Calculated properties

With r2SCAN+rVV10, we obtain for ordered Rb0.2Na0.8Br [C2/m] an energy above the hull (EAH) of 29 meV atom⁻¹, an E_coh per atom of 3.09 eV/atom and a ρ_calc of 3.37 g/cm3.
Calculations on In2BP3O12 [P6_3/m] with DFT-r2SCAN yield a √⟨u²⟩ per Cartesian component for In at 298 K of 0.079 Å, a √⟨u²⟩ per Cartesian component for B at 298 K of 0.080 Å, a √⟨u²⟩ per Cartesian component for P at 298 K of 0.074 Å and a √⟨u²⟩ per Cartesian component for O at 298 K of 0.105 Å.
With r2SCAN+rVV10, we obtain for MgGa2Te2Se2 [P1] a band gap pressure coefficient of 80.6 meV/GPa, a calculated V(dE_g/dV) of -2.79 eV, a calculated rate of change of the minimum vertical gap with the natural logarithm of volume of -2.87 eV and a bulk modulus of 34.6 GPa.
Calculations on FeRh3Al4 [P4/mmm] with DFT-r2SCAN (remark: the magnetic order is undecided) yield a maximum local magnetic moment of 1.98 Bohr magnetons, a magnetization of 0.06 T, a magnitude of the spin polarization at the Fermi level of 2 % and a magnetic energy difference ΔE = E_other − E_FM (lowest-energy other order) of -7 meV per magnetic atom.